First-principles data

crystal, theory, V_d, difference in optical absorption threshold between polarizations [eV], high-frequency dielectric constant ε_∞ in the independent-particle approximation, theoretical maximum solar cell efficiency for a film 500 nm thick [%], abs. coeff. (589 nm) [per μm]
Sr3Sc2Ge3O12 garnet, r2SCAN with independent particles and HSE06's gap, 48.2, 0.00, 3.30, 0.0, 0.00